DFT results

According to PBEsol+DMFT, DyCoSi3 [I4mm] has a Sommerfeld coefficient γ of 3.875 mJ/(mol K²).

According to PBEsol+DMFT, CrFeRu₂Ta₂ [C2/m] has a Sommerfeld coefficient γ of 26.238 mJ/(mol K²).